DFT results

crystal  space group  theory  optical reflectivity R at 450 nm [%]  optical reflectivity R at 550 nm [%]  optical reflectivity R at 633 nm [%]  optical reflectivity R at 650 nm [%]
BaCu2Ga  R-3m  r2SCAN meta-GGA  43  61  62  60
LaAu2  P6/mmm  r2SCAN meta-GGA  48  47  64  67
SrMg2In3  Cmcm  r2SCAN meta-GGA  69  69  69  69
Sr2PdCu3Ge4  P-4m2  r2SCAN meta-GGA  32  65  70  71
AgInTiTe3  P2_1/m  r2SCAN+rVV10  43  46  48  47
Ag2GeTe4  I-42m  r2SCAN+rVV10  23  20  33  34
Fr2Hg2F7  C2/m  r2SCAN meta-GGA  7  7  7  10
Ag8Au2Zn  C2/m  r2SCAN meta-GGA  78  93  94  94
Pd8Al2B  C2/m  r2SCAN meta-GGA  55  58  59  59
La2PtAs  Cmcm  r2SCAN+rVV10  42  42  44  44
LaPd2Sb2  P4/nmm  r2SCAN meta-GGA  46  49  49  49
Hf2ZrNbO  P4/mmm  r2SCAN meta-GGA  51  59  58  58
Sc3RhIn3Si2  P-62m  r2SCAN meta-GGA  54  47  48  48
La4Bi2N2S  C2/m  r2SCAN+rVV10  36  34  30  29
Cu4Zn3  R-3  r2SCAN meta-GGA  21  91  95  95
Mg3Cu5  P4/mmm  r2SCAN meta-GGA  70  60  79  82